Computed values

According to r²SCAN+rVV10, orthorhombic Cs2PdI2Cl2 (Cmmm) has a volume of 40 Å³ per atom. At the DFT-PBEsol level, orthorhombic ZnCdSSe (Pmc2_1) shows a lowest optical phonon at the zone centre (negative if imaginary) of 43.53 cm⁻¹. At the DFT (r2SCAN) level, monoclinic ScNi3Si2 (C2/m) shows a volume of 13 Å³ per atom. At the DFT (r2SCAN) level, rhombohedral PdTcF6 (R-3) shows a site moments (Pd) of -1.38 μB and a site moments (Tc) of 1.66 μB. According to r²SCAN+SOC, orthorhombic YCoZn2 (Cmcm) has an orbital moments (spins along a, Co) of 0.063 μB. According to PBE0, cubic BaF2 has an elastic constant C33 of 92.9 GPa, an elastic constant C44 of 25.6 GPa and an elastic constant C66 of 25.6 GPa. Measurements on it find a C44 of 25 GPa. At the r²SCAN+rVV10 level, amorphous silicon-boron-carbon (5 at.% Si, 28 at.% B and 67 at.% C, 2.778 g/cm3) (remark: a learned potential made the glass; this method failed its lab check; its conductivities tend to be low) shows a Allen-Feldman thermal conductivity (100 K) of 0.433 W/(m K), a Allen-Feldman thermal conductivity (150 K) of 0.807 W/(m K), a Allen-Feldman thermal conductivity (200 K) of 1.17 W/(m K), a Allen-Feldman thermal conductivity (250 K) of 1.49 W/(m K), a Allen-Feldman thermal conductivity (400 K) of 2.14 W/(m K) and a Allen-Feldman thermal conductivity (500 K) of 2.39 W/(m K). At the r²SCAN+U level, rhombohedral Co5AlO8 (R-3m) shows a bulk over shear modulus of 2.34, a longitudinal sound speed of 7.72 km/s, a transverse sound speed of 4.03 km/s, a mean sound speed of 4.51 km/s, a Debye temperature of 635 K and a minimum lattice thermal conductivity of 2.0 W/(m K). At the DFT (r2SCAN) level, orthorhombic Ra3Al2Ge2 (Immm) shows a resistivity times mean free path along worst axis of 502 ×10⁻¹⁶ Ω m². According to DFT (r2SCAN), tetragonal SrPd2PtAs (P4/nmm) has a colour CIELAB (L*) of 76, a colour CIELAB (a*) of -1, a colour CIELAB (b*) of 7 and a colour CIELAB (C*) of 7. At the rigid-ion Morse (force field) level, orthorhombic Mg4ZnO5 (Immm) shows a lowest optical phonon at the zone centre (negative if imaginary) of 158.8 cm⁻¹. According to r²SCAN and r²SCAN+rVV10, smirnite (Bi2O2(TeO3)) (remark: signs depend on the cell's orientation) has a Pockels coefficient (r13) of 2.91 pm/V, a Pockels coefficient (r42) of 2.15 pm/V, a Pockels coefficient (r51) of 1.66 pm/V, a Pockels coefficient (r33) of -0.36 pm/V and a Pockels coefficient (r23) of 0.31 pm/V.